Simulation summary

Be2V(PO4)2 [P2_1/c, #14]
functional: r2SCAN+U
conventional cell volume (Z = 4): 540.8 Å³

H8N2ClF [F-43m, #216]
functional: WC
conventional cell volume (48 atoms): 365.6 Å³
volume per atom: 7.618 Å³

PdPt6 [C2/m, #12]
functional: EAM (force field)
conventional cell volume (Z = 2): 209.6 Å³
volume per atom: 14.97 Å³

InP [P-6m2]
functional: GFN1-xTB (tight binding)
conventional cell volume (2 atoms): 41.43 Å³

BaSiP2 [C2/c]
functional: r²SCAN
conventional cell volume (Z = 16): 1588 Å³

SrLuGaO4 [I4mm, #107]
functional: MACE-MPA-0 (machine-learned potential)
conventional cell volume (14 atoms): 176.4 Å³

BaAu2 [P6/mmm, #191]
functional: r²SCAN
conventional cell volume (Z = 1): 85.22 Å³

Ge2Si3 [C2/c, #15]
functional: GGA-PBEsol
conventional cell volume: 420.3 Å³
number of formula units Z: 4

Ta3Cr [P4/mmm]
functional: WC
conventional cell volume: 64.42 Å³
number of formula units Z: 1

graphite (C) [P6_3/mmc, #194]
functional: r2SCAN+rVV10
conventional cell volume (4 atoms): 34.88 Å³

CaNbIr2Al [F222, #22]
functional: r2SCAN+SOC
conventional cell volume (20 atoms): 384.7 Å³

Ba3LaO4 [I4/mmm, #139]
functional: r²SCAN
conventional cell volume (16 atoms): 320.6 Å³

Cd8Al8BiSb7Te8 [P1, #1]
functional: HSEsol
conventional cell volume (32 atoms): 998.4 Å³

AgCu2Sn [Pmm2, #25]
functional: GGA-PBEsol
conventional cell volume (Z = 2): 123.1 Å³

HfTiO4 [P-4m2, #115]
functional: SCAN
conventional cell volume: 61.97 Å³
number of atoms in the cell: 6
volume per atom: 10.33 Å³

BaHfZn2 [P4/mmm, #123]
functional: PET-MAD-S 1.6 (machine-learned potential)
conventional cell volume: 94.77 Å³
number of formula units Z: 1

Sc3HfZr2P6 [C2/m]
functional: HSEsol
conventional cell volume (24 atoms): 428.8 Å³

La2Co2GaAs [Imm2, #44]
functional: SevenNet-0 (machine-learned potential)
remark: doubtful: it relaxed to a cell whose proportions differ from the given one's by over 8%
conventional cell volume (Z = 2): 249.2 Å³

SnSi2Ge [Cm]
functional: HISS
conventional cell volume: 379.5 Å³
number of atoms in the cell: 16

Sr3IrO6 [P-31c, #163]
functional: r²SCAN
conventional cell volume: 327.6 Å³
number of atoms in the cell: 20
volume per atom: 16.38 Å³

Mg7Zn3 [C2/m]
functional: r²SCAN
conventional cell volume: 389.6 Å³
number of atoms in the cell: 20

InAlSb2 [P3m1]
functional: GGA-PBEsol
conventional cell volume: 127.0 Å³
number of atoms in the cell: 4

In4BiTe2 [I4_1/amd, #141]
functional: r2SCAN+rVV10
conventional cell volume: 905.8 Å³
number of atoms in the cell: 28

MoSi2-type AlAu2 [I4/mmm]
functional: GGA-PBE
conventional cell volume: 101.8 Å³
number of atoms in the cell: 6

PdPtTe2 [Pmmm]
functional: PET-OMat-S (machine-learned potential)
conventional cell volume: 109.7 Å³
number of formula units Z: 1
volume per atom: 27.43 Å³

CaTi4Sn3O12 [I4mm, #107]
functional: r²SCAN
conventional cell volume: 522.8 Å³
number of atoms in the cell: 40
volume per atom: 13.07 Å³

CoNi6Al [P4/mmm]
functional: r²SCAN
conventional cell volume: 86.40 Å³
number of formula units Z: 1

Sc2CO [P-6m2, #187]
functional: GGA-PBEsol
conventional cell volume: 55.08 Å³
number of formula units Z: 1

monoclinic double perovskite Sr2CaMoO6
functional: r²SCAN
conventional cell volume: 276.0 Å³
number of formula units Z: 2
volume per atom: 13.80 Å³

NiPtAg12 [P-1, #2]
functional: HSE
conventional cell volume (14 atoms): 237.1 Å³

TaSi7C8 [P3m1]
functional: GGA-PBEsol
conventional cell volume (16 atoms): 173.3 Å³

tetragonal SnP
functional: GGA-PBEsol
conventional cell volume (4 atoms): 86.22 Å³